Computed values

Pt substituting for Ti at the TiC(111)/4H-SiC(000-1) interface, 3.05·10¹⁴ at./cm²; DFT-HSE06 (remark: the cell has a built-in field; a lone dopant may differ; an idealized interface; the same calculation in r2SCAN failed its lab check on Si and Ge); electron barrier height 1.57 eV; p-type SBH 1.57 eV
Ti3VAl2 in P-3m1; DFT-r2SCAN; magnetic moment per atom 0.0 μB/atom
C20H15AuN2Sn in C2/c; r2SCAN+rVV10 shifted to the HSE06 gap; refractive index n_b at 589 nm 1.83; index of refraction at 589 nm for light polarized 8° from the c-axis 1.84; 589 nm index of refraction with vibration direction approximately normal to (100) 1.89
Sr2MgAg3Sn4 in P-4m2; DFT-r2SCAN; plasma frequency 4.24 eV; root mean square (RMS) electron velocity on the Fermi surface 6.78 ×10⁵ m/s; product of electrical resistivity ρ and carrier mean free path λ 19.6 ×10⁻¹⁶ Ω m²; smallest principal plasma frequency 2.88 eV; ħω_p (max) 4.78 eV; ρλ product along the best axis 16.0 ×10⁻¹⁶ Ω m²
Mn3Se4 in P63/m, ferromagnetic; DFT-PBEsol; density of electronic states g(E) within roughly 0.4 eV on either side of the Fermi level 0.716 states/eV per atom; DOS spin polarization near E_F -10.15 %; maximum local spin moment 2.814 μB
Ca3Pd2Ag3 in P-62m; DFT-r2SCAN; plasma frequency 5.05 eV; root mean square (RMS) electron velocity on the Fermi surface 7.87 ×10⁵ m/s; product of electrical resistivity ρ and carrier mean free path λ 15.7 ×10⁻¹⁶ Ω m²; smallest principal plasma frequency 4.37 eV; ħω_p (max) 5.36 eV; ρλ product along the best axis 13.4 ×10⁻¹⁶ Ω m²
Pt3AgIn2 in P4/mmm; DFT-PBEsol; volume per atom 17 Å³ per atom
LiRhGa2 in Fm-3m; DFT-r2SCAN; optical reflectivity R at 450 nm 42 %; optical reflectivity R at 550 nm 38 %; optical reflectivity R at 633 nm 50 %; optical reflectivity R at 650 nm 57 %
Ba3PdTe2O9 in P-3m1; DFT-r2SCAN; shear modulus 59.7 GPa; Young's modulus E 154 GPa; ν 0.29; density 6.86 g/cm3; hydrostatic bulk modulus 125 GPa; elastic anisotropy index Aᵁ 0.02
alpha-Ge3N4, calculated at 600 K; DFT-r2SCAN; lattice thermal conductivity κ_L in the a direction 17 W m-1 K-1; κ_lat (b axis) 17 W m-1 K-1; phonon thermal conductivity parallel to c 27 W m-1 K-1
LiCuO in I4/mmm, Mg substituting for Cu; r2SCAN with HSE06 band edges; unpaired electron number in the q = +1 state 0.00; unpaired electron number in the q = 0 state 1
LaRhPdSn in P-6m2; DFT-r2SCAN; formation enthalpy -0.8 eV/atom